Simulation summary

When Lu3GdS6 in P2_1/m (at 600 K) is calculated with r²SCAN, the ω at 50% κph accumulation (100 nm grains) is 53 cm^-1 and the ω at 90% κph accumulation (100 nm grains) is 108 cm^-1. When La5Sc4Ge4 in I4/m is calculated with r²SCAN, the spontaneous magnetization is 0.19 T and the spin polarization at the Fermi level is 7 %.